Ca<sub>4</sub>Bi<sub>9</sub>CdSbO<sub>30</sub> [P3, No. 143] | r²SCAN+rVV10 | unit cell volume 641.7 Å³ | number of formula units Z 1 | volume per atom 14.26 Å³
Hf2Au3Cu [P4mm] | OFR2 | unit cell volume 103.1 Å³ | number of formula units Z 1
KIn(TeO<sub>3</sub>)<sub>2</sub> [Pnma, No. 62] | DFT (PBE) | unit cell volume (Z = 4) 698.8 Å³
MgZn<sub>2</sub>CdO<sub>4</sub> [Pm, No. 6] | SCAN | unit cell volume 107.1 Å³ | number of formula units Z 1 | volume per atom 13.39 Å³